We ran WC on Ca2MgNSb (P4/mmm) and found that its volume is 20.3 Å³/atom.
We ran r2SCAN on the Fe-Zn-Ga compound FeZn2Ga (I4/mmm) and found that its interband ε2 (3 eV) is 22 and its interband ε2 (5 eV) is 11.
When Ag3Zn6Ga2BO12 (I222) (biaxially strained by +2.25% in the (010) plane, cell otherwise fixed) is calculated with r2SCAN, the mean distance to the nearest neighbour is 1.889 Å, the shortest distance from Zn to its first shell of neighbours is 2.009 Å and the longest distance from Zn to its first shell of neighbours is 2.044 Å.
We ran HSE06 on the (F_i–O_F) defect complex in α-CaF2 (remark: O_F–F_i(-2) is lower with its parts further apart; shallow levels aren't counted) and found that its lowest stable charge is -2 e.
We ran r²SCAN with HSE06 band edges on Mg_Al in strontium aluminum sulfide (SrAl2S4) (Fddd) (32h site at (0.08, 0.3, 0.25)) (remark: further charges may be stable) and found that its unpaired electrons (charge +3) is 0.00, its unpaired electrons (charge +1) is 0.00, its unpaired electrons (charge 0) is 1 and its unpaired electrons (charge -1) is 0.00.
We ran r2SCAN on the (112) surface of VMn7Co4Zn2Ga2 (P-42m) and found that its surface energy is 2.12 J/m2.
When Cs2NbSeBr5 (I4mm) is calculated with r²SCAN+rVV10, the band centre from the valence band top (filled shells, Br 4p) is -1.82 eV.
We ran r²SCAN+rVV10 on cesium rubidium hafnium oxide (Cs2Rb2Hf5O12) (P-3) and found that its volume is 16.1 Å³/atom.
We ran r2SCAN on Cs2U3O8(TeO3)2 (P-1) and found that its elastic constant (C24) is 9.4 GPa, its elastic constant (C25) is 1.8 GPa, its elastic constant (C26) is -1.1 GPa, its elastic constant (C34) is 17.7 GPa, its elastic constant (C35) is 1.8 GPa and its elastic constant (C36) is 7.5 GPa.
When the La-Pt-Au compound La6Pt5Au (C2/m) is calculated with r2SCAN, the electrons per atom (filled shells, La 5d) is 2.0, the band centre from the Fermi level (filled shells, La 5d) is -2.83 eV, the electrons per atom (filled shells, La 4f) is 0.2, the band centre from the Fermi level (filled shells, La 4f) is -2.58 eV, the electrons per atom (filled shells, Pt 5d) is 9.0 and the band centre from the Fermi level (filled shells, Pt 5d) is -3.47 eV.
We ran r2SCAN on BaAs2O6 (C2/c) (temperature: 600 K) and found that its lattice thermal conductivity within one 100 nm grain (a) is 1.7 W/(m K), its lattice thermal conductivity within one 100 nm grain (b) is 1.6 W/(m K) and its lattice thermal conductivity within one 100 nm grain (c) is 2.8 W/(m K).
When Ag3BiSe4 (P-43m) is calculated with HSE06, the formation energy is -0.11 eV/atom.
When the BeSe (100) [F-43m]/CdSnP2 (100) [I-42d] interface is calculated with r²SCAN+rVV10 with HSE06 band edges, the valence offset (film less substrate) is -0.93 eV and the conduction offset (film less substrate) is 1.21 eV.
We ran r2SCAN on the La-Mg compound LaMg2 (P63/mmc) (remark: metallic, and in good metals electrons carry most of the heat) and found that its electronic thermal conductivity by Wiedemann Franz at 300 K is 4.8 W/(m K), its bulk over shear modulus is 2.11, its longitudinal sound speed is 4.03 km/s, its transverse sound speed is 2.17 km/s, its mean sound speed is 2.43 km/s, its Debye temperature is 237 K and its minimum lattice thermal conductivity is 0.50 W/(m K).
When pyrochlore-type Sc2Si2O7 is calculated with OFR2, the onset of strong absorption (10 per μm) is 4.819 eV, the reflectance at 589 nm is 13.31 %, the refractive index at 589 nm is 2.148, the extinction coefficient at 589 nm is 0.000, the refractive index at 193 nm is 2.352 and the extinction coefficient at 193 nm is 0.988. In experiments on Sc2Si2O7 (C2/m), the refractive index is 1.754 (at 589 nm, least principal value).
We ran HSE06 on SiN2(100) (Pa-3) (N-terminated, with Si beneath, from the bulk band edges) and found that its surface electron affinity is 0.63 eV.
When scandium telluride (Sc2Te3) (Fddd) (temperature: 600 K) is calculated with r²SCAN+rVV10, the cubic forces at classical thermal displacements percent of harmonic is 27, the four phonon percent of heat carrying phonons scattering is 9 and the tunnelling percent of conductivity is 13.
We ran r2SCAN on the Sr-Ni-Zn compound Sr2Ni5Zn5 (Pmmm) and found that its bulk modulus is 97 GPa.
We ran r2SCAN on Sc2MnGeSi (C2/m) and found that its largest spin moment within a sphere is 3.13 μB.
We ran r2SCAN on the Co-Ir-Al compound CoIr2Al3 (P4/mmm) and found that its electrons per atom (filled shells, Co 3d) is 8.1, its band centre from the Fermi level (filled shells, Co 3d) is -2.03 eV, its electrons per atom (filled shells, Ir 5d) is 8.2, its band centre from the Fermi level (filled shells, Ir 5d) is -3.82 eV, its electrons per atom (filled shells, Al 3p) is 2.2 and its band centre from the Fermi level (filled shells, Al 3p) is -5.02 eV.
When the Fe-Co compound Fe3Co (R-3m) is calculated with r2SCAN, the width of hyperbolic range is 0.00 eV and the mean interband ε2 from 800 to 2500 nm is 27.
We ran HSE06 + SOC on electrons in Ba3GeS5 (Pnma) and found that its Seebeck coefficient at 300 K (doping 1e+18 per cm³) is -540 μV/K, its Seebeck coefficient at 300 K (doping 1e+19 per cm³) is -344 μV/K, its Seebeck coefficient at 300 K (doping 1e+20 per cm³) is -164 μV/K and its Seebeck coefficient at 300 K (doping 1e+21 per cm³) is -38 μV/K.
When Na6OsO6 (R-3) is calculated with r2SCAN, the bulk modulus is 50 GPa.
When the (100) facet of bismuth chromium oxide (Bi6Cr2O15) (Ccc2) (terminated by a half-occupied layer of O, with O beneath, from the bulk band edges) is calculated with r2SCAN, the surface electron affinity is 4.41 eV.